According to HSE06, a H interstitial (H_{i}) in HT-clinoenstatite magnesium metasilicate has a (-/+) CTL above the VBM of 4.59 eV and a (-/+) CTL below the CBM of 1.99 eV.

According to DD-RSH-CAM, a H interstitial (H_{i}) in chalcopyrite In0.5Al0.5As has a (-/+) CTL above the VBM of 1.15 eV and a (-/+) CTL below the CBM of 0.64 eV.

At the HSE06 level, a H interstitial (H_{i}) in lanthanum orthoantimonate in No. 14 shows a (-/+) CTL above the VBM of 3.79 eV and a (-/+) CTL below the CBM of 1.17 eV.

According to HSE06, Zr substituting for Hf (Zr_{Hf}) in amorphous La2Hf2O7 (mean over sites) (remark: this method failed its lab check; a learned potential made the glass; the carrier often lies away from the defect) has a (0/+) CTL above the VBM of 0.76 eV and a donor ionization energy (0/+) of 4.57 eV.

According to HSE06, P on Si's site in amorphous ZrSiO4 (mean over sites) (remark: this method failed its lab check; a learned potential made the glass) has a (-/+) CTL above the VBM of 4.22 eV and a (-/+) CTL below the CBM of 1.35 eV.

At the r²SCAN with HSE06 band edges level, Li on Ca's site in CaY2S4 in Pnma (remark: further charges may be stable) shows a (+/3+) CTL above the VBM of 0.27 eV, a (+/3+) CTL below the CBM of 2.19 eV, a (-/+) CTL above the VBM of 0.30 eV and a (-/+) CTL below the CBM of 2.17 eV.

According to r²SCAN with HSE06 band edges, interstitial Ti in BaTi4O9 in Pmmn (remark: further charges may be stable) has a (3+/4+) CTL above the VBM of 3.21 eV, a (3+/4+) CTL below the CBM of 1.22 eV, a (2+/3+) CTL above the VBM of 3.47 eV, a (2+/3+) CTL below the CBM of 0.96 eV, a (+/2+) CTL above the VBM of 3.77 eV and a (+/2+) CTL below the CBM of 0.67 eV.

According to HSE06, N on O's site in amorphous MgAl2O4 (mean over sites) (remark: this method failed its lab check; a learned potential made the glass) has a (0/+) CTL above the VBM of 1.59 eV, a donor ionization energy (0/+) of 3.58 eV, an acceptor ionization energy (-/0) of 1.93 eV, a (-/0) CTL below the CBM of 3.24 eV, a (-/+) CTL above the VBM of 1.76 eV and a (-/+) CTL below the CBM of 3.41 eV.

At the HSE06 level, the Ca self-interstitial (Ca_{i}) in antiperovskite Ca3SnO in No. 221 (remark: further charges may be stable) shows a (+/2+) CTL above the VBM of 0.36 eV, a (+/2+) CTL below the CBM of 0.01 eV, a (0/+) CTL above the VBM of 0.37 eV and a donor ionization energy (0/+) of 0.00 eV.

According to HSE06, a vacancy on the Cu sublattice (V_{Cu}) in chalcopyrite copper aluminum ditelluride has an acceptor ionization energy (-/0) of 0.06 eV and a (-/0) CTL below the CBM of 2.21 eV.

At the PBE0 level, Ga on Hf's site next to Ti on Hf's site in HfZrO4 in Pc (an ordered alloy) shows an acceptor ionization energy (-/0) of 1.34 eV, a (2-/-) CTL above the VBM of 4.34 eV and a (3-/2-) CTL above the VBM of 5.58 eV.

At the HSE06 level, the O self-interstitial (O_{i}) in monoclinic hafnium oxide shows a (+/2+) CTL above the VBM of 0.83 eV, a (+/2+) CTL below the CBM of 4.89 eV, a (0/+) CTL above the VBM of 0.94 eV, a donor ionization energy (0/+) of 4.77 eV, a (2-/0) CTL above the VBM of 2.49 eV and a (2-/0) CTL below the CBM of 3.23 eV.

According to r²SCAN+rVV10 with HSE06 band edges, interstitial H in ZrGeTe4 in Cmc21 has a (-/+) CTL above the VBM of 0.22 eV and a (-/+) CTL below the CBM of 0.53 eV.

At the r²SCAN level, V on In's site in amorphous In2O3 (mean over sites) (remark: the same calculation in HSE06 failed its lab check; a learned potential made the glass) shows a (+/2+) CTL above the VBM of 1.51 eV and a (0/+) CTL above the VBM of 2.15 eV.

At the r²SCAN with HSE06 band edges level, a H interstitial (H_{i}) in Ag2BeGeSe4 in No. 82 shows a (-/+) CTL above the VBM of 1.20 eV and a (-/+) CTL below the CBM of 0.49 eV.

According to PBE0, a complex of Zr substituting for Ga and a H interstitial (Zr_{Ga}–H_{i}) in β-gallium oxide has a (0/2+) CTL above the VBM of 4.19 eV.